Computed values

| Compound | Symmetry | Method | Result |
|---|---|---|---|
| Ga3Pb2S2 | R-3m, No. 166 | LDA | unit-cell volume (hexagonal axes) 452.1 Å³; number of formula units Z 3; volume per atom 21.53 Å³ |
| ceria (CeO2) | Fm-3m, No. 225 | PET-OMat-S (machine-learned potential) | unit cell volume (12 atoms) 163.1 Å³ |
| Pt3AgCu8 | C2/m, No. 12 | EAM (force field) | unit cell volume (Z = 2) 298.4 Å³ |
| Y3IrNi2Al3 | P-62m, No. 189 | PBEsol | volume of the unit cell (Z = 1) 163.2 Å³ |
| Sn5S2Se8 | C2/m, No. 12 | rev-vdW-DF2 | unit-cell volume 771.1 Å³; number of formula units Z 2 |
| OsPt2 | Immm | PBE | volume of the conventional unit cell (6 atoms) 90.47 Å³ |
| W3N | P6322 | PBEsol | cell volume V 104.5 Å³; number of formula units Z 2; volume per atom 13.06 Å³ |
| B2 AlRh | - | r2SCAN+rVV10 | cell volume V (Z = 1) 26.25 Å³ |